Calculated properties

r2SCAN+rVV10, harmonic, at constant volume predicts that ScHf3Zr2CuTe2 (space group Pnma) has a harmonic heat capacity at 298 K by r2SCAN of 215.1 J/(mol K).

r2SCAN, harmonic, at constant volume predicts that MgScAlO4 (space group P21/m) has a harmonic heat capacity at 298 K by r2SCAN of 122.5 J/(mol K).

r2SCAN+rVV10, harmonic, at constant volume predicts that Ag2BeSnSe4 (space group I-4) has a harmonic heat capacity at 298 K by r2SCAN of 184.8 J/(mol K).

r2SCAN, harmonic, at constant volume gives SrMg4Pd (space group Pmma, No. 51) a harmonic heat capacity at 298 K by r2SCAN of 141.6 J/(mol K).